Al2Ga4Sr (space group Immm) by r2SCAN => maximum ρλ over the transport axes 47.6 ×10⁻¹⁶ Ω m²
Li2Pb3PuS6 (space group C2/m) by r2SCAN => number of 6s electrons per lead atom in filled states 1.9, VBM-referenced center of mass of the occupied Pb 6s partial DOS -6.82 eV, number of 6p electrons per lead atom in filled states 1.5, number of 6d electrons per plutonium atom in filled states 2.4, number of 5f electrons per plutonium atom in filled states 5.1, VBM-referenced center of mass of the occupied Pu 5f partial DOS -1.40 eV
Pu4SrO12 (space group C2/m) by r2SCAN => VB1–VB2 splitting in the spin channel of the VBM 0.02 eV
Ag2HgGeTeSe3 (space group Cm) by HSE06 => computed energy band gap 0.39 eV
As2SeS2 (space group P21/c), N at the Se position, in the growth that favours it most by r2SCAN+rVV10 with HSE06 band edges => formation energy for E_F in the middle of the band gap 2.95 eV
MnCu2Tl2Br6 (space group C2/m) by r2SCAN+U+rVV10 => average Bader volume of Tl 32.3 Å^3, average Bader volume of Cu 15.2 Å^3, average Bader volume of Mn 12.1 Å^3, average Bader volume of Br 33.3 Å^3
Ag3Mg2USe6 (space group C2/m) by r2SCAN shifted to the HSE06 gap => principal refractive index at 589 nm (51° from b) 3.38, principal refractive index at 589 nm (40° from b) 3.52, refractive index n at 33° from [100] (λ = 589 nm) 3.68
(11-20) AuAgCs2Te2 surface (space group P-6m2), 9.5 Å film by PET-MAD-S 1.6 (machine-learned potential) => surface energy 0.22 J/m²